First-principles data

r2SCAN run on hafnon (HfSiO4), vacancy–Ti defect pair (Va_Hf–Ti_Hf) finished: metastable charge-state transition level (0/−1) referenced to the VBM = 0.92 eV, metastable charge-state transition level (−1/−2) referenced to the VBM = 0.82 eV, metastable charge-state transition level (−2/−3) referenced to the VBM = 1.30 eV
r2SCAN run on monoclinic HfO2, La–Ca defect pair (La_Hf–Ca_Hf) finished: metastable charge-state transition level (−2/−3) referenced to the VBM = 0.88 eV
r2SCAN run on beta-Si3N4, Si–Hf defect pair (Si_N–Hf_Si) finished: metastable charge-state transition level (+2/+1) referenced to the VBM = 0.83 eV
HSE06 run on monoclinic ZrO2, F–Ge defect pair (F_i–Ge_Zr) (remark: Ge_Zr–F_i can rearrange into a lower defect) finished: metastable charge-state transition level (+1/0) referenced to the VBM = 0.24 eV, metastable charge-state transition level (+1/0) under the CBM = 4.97 eV, metastable charge-state transition level (−1/−2) referenced to the VBM = 4.22 eV, metastable charge-state transition level (−1/−2) under the CBM = 0.99 eV, metastable charge-state transition level (−2/−3) referenced to the VBM = 3.47 eV, metastable charge-state transition level (−2/−3) under the CBM = 1.73 eV
HSE06 run on corundum (Al2O3), Cl–C defect pair (Cl_O–C_Al) (remark: C_Al–Cl_O can rearrange into a lower defect) finished: metastable charge-state transition level (0/−1) referenced to the VBM = 5.50 eV, metastable charge-state transition level (0/−1) under the CBM = 2.61 eV
HSE06 run on zinc-blende GaP (F-43m), S on P's site next to a vacancy of P (remark: S_P–v_P can rearrange into a lower defect) finished: metastable charge-state transition level (+2/+1) referenced to the VBM = 0.90 eV, metastable charge-state transition level (+2/+1) under the CBM = 1.33 eV
HSE06 run on alpha-quartz SiO2 (P3221), vacancy of O next to a vacancy of Si (remark: a lower state of v_O–v_Si(+2) may be missing; v_O–v_Si(+2) may not be converged) finished: metastable charge-state transition level (+2/+1) referenced to the VBM = 2.35 eV, metastable charge-state transition level (+2/+1) under the CBM = 5.44 eV
r2SCAN run on α-BeO, H–H defect pair (H_i–H_i) finished: metastable charge-state transition level (+2/+1) referenced to the VBM = 4.58 eV, metastable charge-state transition level (+1/0) referenced to the VBM = 1.61 eV, metastable charge-state transition level (0/−1) referenced to the VBM = 7.71 eV, metastable charge-state transition level (−1/−2) referenced to the VBM = 4.54 eV
r2SCAN run on bixbyite In2O3 (Ia-3), N–C defect pair (N_O–C_O) finished: metastable charge-state transition level (+4/+3) referenced to the VBM = 0.56 eV
r2SCAN run on wurtzite GaN (P6_3mc), Zn–F defect pair (Zn_Ga–F_N) finished: metastable charge-state transition level (0/−1) referenced to the VBM = 2.32 eV
r2SCAN run on zinc-blende ZnSe, vacancy–vacancy defect pair (Va_Zn–Va_Zn) (remark: v_Zn–v_Zn can rearrange into a lower defect) finished: metastable charge-state transition level (−1/−2) referenced to the VBM = 0.50 eV
HSE06 run on InGaZnO4 (P2/m), Ga on Zn's site next to a vacancy of Zn, an ordered alloy finished: metastable charge-state transition level (+1/0) referenced to the VBM = 0.98 eV, metastable charge-state transition level (+1/0) under the CBM = 2.00 eV, metastable charge-state transition level (0/−1) referenced to the VBM = 0.82 eV, metastable charge-state transition level (0/−1) under the CBM = 2.16 eV